DFT results

r2SCAN meta-GGA predicts that Na2Sb4O7 in C2/c has a maximum phonon wavenumber of 728 1/cm, a highest longitudinal-optic mode frequency at the Brillouin zone centre of 728 1/cm, a first moment of the normalized phonon density of states of 299 1/cm, a θD (from mean phonon frequency) of 573 K, a maximum phonon gap width Δω_max of 26 1/cm and a zero-point energy (ZPE) of 55.5 meV per atom.